trigonal Al1 Ga1 P2 (P3m1); PET-OMat-S+D3(BJ) (machine-learned potential); volume: 20.2 Å³/atom
WSe2 with 15% MoSe2, doped with 10^20.5 cm⁻³ Ta, grown at 1100 °C with anion share 0.6 and 10^−3 bar of hydrogen, annealed at 775 °C; r2SCAN; log10 of the holes per cm³: 20.50; log10 of the solubility per cm³: 21.02; supersaturation: -0.343 eV
orthorhombic Cr1 Mn1 O4 Tl1 (Pmmn); r2SCAN+rVV10 (remark: the magnetic order is undecided); largest atomic moment: 2.51 μB; magnetisation: 0.00 T; lead of parallel spins over the best other order: -15 meV per magnetic atom
triclinic C4 Ca1 Cd1 N4 Se4 (P-1); DFT-r2SCAN; density: 3.05 g/cm³; energy above competing phases: 370 meV/atom; cohesive energy: 4.57 eV/atom
tetragonal C3 Ni2 Ta2 Ti1 (I4/mmm); DFT-r2SCAN; density: 10.62 g/cm³; cohesive energy: 7.15 eV/atom; states at Fermi level: 0.63 per eV per atom
antifluorite lithium telluride (Fm-3m), uniaxial [111] strain of -1.2%; DFT-HSE06; calculated smallest direct gap: 3.960 eV
SrZnSn2O6 (P-31m); DFT-r2SCAN; mean electron mass: 0.37 m_e
ThMn2B6 (Immm); DFT-r2SCAN; shear modulus: 199.3 GPa; Young's modulus: 453 GPa